Crystal; Space group; Theory; Remark; Magnetic moment per formula unit [μB]
Fe2S3N; Pm, No. 6; GGA-PBEsol; another spin order may be lower; 0.76
Mn2Fe2Cu; P4/nmm, No. 129; r²SCAN; -; 0.00
Fe2Pt8Ga; C2/m, No. 12; r²SCAN; -; 8.66
Fe4Pd6ZnAg; I4/mmm, No. 139; PBEsol+SOC; another spin order may be lower; 13.63